First-principles data

Q: What does r2SCAN+D4 give for C₂HO₂NS₂ [P2₁/c]?
A: The unit-cell volume is 451.2 Å³, the number of formula units Z is 4 and the volume per atom is 14.10 Å³.

Q: What does HSE06 hybrid DFT give for PdCu₃Ir₄ [C222]?
A: The cell volume V (Z = 2) is 213.2 Å³.

Q: What does r2SCAN meta-GGA give for Sn₂Cu₂Y₂Se₅S [P1]?
A: The volume of the unit cell (12 atoms) is 291.4 Å³ and the volume per atom is 24.28 Å³.

Q: What does r2SCAN+rVV10 give for Rb6Br2Cl3F [C2/m]?
A: The cell volume is 829.7 Å³ and the number of formula units Z is 2.

Q: What does r2SCAN+rVV10 give for Au₃Tl₄Te₄ [P2/m]?
A: The volume of the unit cell is 335.4 Å³ and the number of formula units Z is 1.

Q: What does HSE06 hybrid DFT give for Al₃Ga₄NAs₆ [R3m]?
A: The conventional cell volume (hexagonal axes, Z = 3) is 884.3 Å³.

Task: estimate the r2SCAN meta-GGA result for Ga₉In₃Cu₂ [Immm].
Answer: volume of the unit cell 520.2 Å³, number of atoms in the cell 28 and volume per atom 18.58 Å³

Task: estimate the r2SCAN+rVV10 result for PdGeS [P2₁3].
Answer: volume of the unit cell (Z = 4) 204.8 Å³

Task: estimate the SCAN+rVV10 result for HgLi₂Br₄ [I4̄].
Answer: cell volume V (Z = 2) 389.1 Å³ and volume per atom 27.79 Å³

Task: estimate the DFT (PBEsol) result for Be₂Ge₅N₈ [P2₁/m].
Answer: unit cell volume (Z = 2) 314.4 Å³

Q: What does r2SCAN+rVV10 give for CsTl2Bi2Br9 [P-3m1]?
A: The volume of the unit cell is 512.3 Å³, the number of formula units Z is 1 and the volume per atom is 36.59 Å³.

Task: estimate the HSE06 hybrid DFT result for triclinic FeVO4 [P-1].
Answer: unit cell volume (Z = 6) 466.6 Å³

Task: estimate the PET-OMat-S (machine-learned potential) result for Si₂CGe [R3m].
Answer: unit cell volume (hexagonal axes) 184.0 Å³ and number of formula units Z 3

Task: estimate the DFT (PBEsol) result for InAl [Pmma].
Answer: conventional cell volume 85.14 Å³ and number of formula units Z 2

Task: estimate the HSE06 hybrid DFT result for Al₂InAsSb₂ [Cm].
Answer: unit cell volume 347.4 Å³ and number of atoms in the cell 12

Q: What does r2SCAN meta-GGA give for LaKGe [Pnma]?
A: The unit-cell volume is 408.2 Å³, the number of formula units Z is 4 and the volume per atom is 34.02 Å³.